DFT results

formula & space group & theory & electrons per atom (filled shells, Mn 3d) & band centre from the Fermi level (filled shells, Mn 3d) [eV] & electrons per atom (filled shells, Pd 4d) & band centre from the Fermi level (filled shells, Pd 4d) [eV] & electrons per atom (filled shells, Zn 3d) & band centre from the Fermi level (filled shells, Zn 3d) [eV] \\
\hline
intermetallic MnPdZn$_2$ & Fm$\bar{3}$m, no. 225 & DFT-r2SCAN & 5.7 & -3.23 & 9.5 & -3.50 & 10 & -7.57 \\